First-principles data

We ran DFT (PBEsol) on Ga₃Al₃As₄P₂ (#1) and found that its unit cell volume is 262.8 Å³ and its number of atoms in the cell is 12.
We ran PET-OMAD-S (machine-learned potential) on TaIrRh (#194) and found that its volume of the conventional unit cell (Z = 2) is 89.59 Å³ and its volume per atom is 14.93 Å³.
We ran DFT (PBEsol) on Zr₂VRe (#166) and found that its volume of the unit cell (hexagonal axes) is 212.7 Å³ and its number of formula units Z is 3.
We ran DFT (r2SCAN) on Hf₃NbSn₂ (#38) and found that its cell volume is 251.6 Å³, its number of formula units Z is 2 and its volume per atom is 20.96 Å³.
We ran AM05 on Zr₂Ir₂SnAl (#187) and found that its unit-cell volume (Z = 1) is 103.7 Å³.
When Sn₃SSe₅ (#157) is calculated with DFT (LDA), the volume of the conventional unit cell (Z = 1) is 219.7 Å³.
When HfTaV (#156) is calculated with DFT (PBEsol), the unit-cell volume is 52.05 Å³ and the number of atoms in the cell is 3.
When NbWMoNi (#216) is calculated with DFT (LDA), the unit cell volume (Z = 4) is 233.6 Å³.
We ran r2SCAN+U on Ba₄Ni₃O₉ (#149) and found that its unit cell volume (Z = 1) is 231.5 Å³ and its volume per atom is 14.47 Å³.
We ran PET-MAD-S 1.6 (machine-learned potential) on HgZn₅Te₆ (#8) and found that its volume of the unit cell (Z = 2) is 709.4 Å³.
We ran DFT (r2SCAN) on Ba₂HgPSb (#11) and found that its volume of the conventional unit cell (Z = 2) is 360.4 Å³.
When La₃Tm₂Ru₂ (#15) is calculated with DFT (r2SCAN), the cell volume is 769.7 Å³ and the number of formula units Z is 4.
We ran DFT (PBEsol) on LuNi₂B₂Ge (#139) and found that its unit-cell volume (12 atoms) is 150.8 Å³.
We ran DFT (PBEsol) on Zr₂HF (#115) and found that its unit cell volume (4 atoms) is 56.07 Å³.
When ordered In₀.₅Al₀.₅N (#160) is calculated with PET-OMAD-S (machine-learned potential), the unit-cell volume (hexagonal axes, 12 atoms) is 154.9 Å³.
When Hf4Co2Cd5 (P2/m) is calculated with BEEF-vdW, the conventional cell volume (11 atoms) is 222.8 Å³.
We ran DFT (PBEsol) on AuHgPbSb₂ (#8) and found that its volume of the unit cell is 541.7 Å³ and its number of atoms in the cell is 20.
When Bi₃O₄At (#123) is calculated with hybrid DFT (HSE06), the unit cell volume (8 atoms) is 156.5 Å³ and the volume per atom is 19.57 Å³.
We ran DFT (r2SCAN) on BaGa₂Al₄ (#65) and found that its volume of the conventional unit cell (Z = 2) is 295.8 Å³ and its volume per atom is 21.13 Å³.
When hR24-tungsten triboride is calculated with LAK, the cell volume (hexagonal axes, Z = 6) is 223.2 Å³ and the volume per atom is 9.301 Å³.
We ran DFT (r2SCAN) on BaSrTiO₄ (#107) and found that its volume of the unit cell is 202.9 Å³ and its number of formula units Z is 2.
When Ba₂Sr₃Nb₁₀O₃₀ (#1) is calculated with DFT (r2SCAN), the volume of the conventional unit cell is 628.6 Å³ and the number of formula units Z is 1.
When GeO2 (I41/amd) is calculated with MACE-MPA-0+D3(BJ) (machine-learned potential), the conventional cell volume (Z = 4) is 127.5 Å³.
When YCu₂Sn₂ (#129) is calculated with DFT (r2SCAN), the volume of the conventional unit cell is 202.9 Å³ and the number of formula units Z is 2.